Ni4AgAl3 in No. 123 by r²SCAN -> formation energy per atom -0.45 eV/atom
Zn4In2As3I5 in No. 38 by r2SCAN+rVV10 -> formation energy per atom -0.49 eV/atom
La5Rh3Se2 in No. 164 by r²SCAN -> formation energy per atom -1.35 eV/atom
WPd2Pt3 in No. 65 by r²SCAN -> formation energy per atom -0.20 eV/atom
Na2B14P2O5N14H2 in No. 2 by r2SCAN+rVV10 -> formation energy per atom -1.52 eV/atom
Cu6ZnGa in No. 187 by r²SCAN -> formation energy per atom -0.09 eV/atom
YMnBi2 in P4/nmm by r²SCAN -> formation energy per atom -0.50 eV/atom
CuSn2O3 in No. 2 by r2SCAN+rVV10 -> formation energy per atom -1.41 eV/atom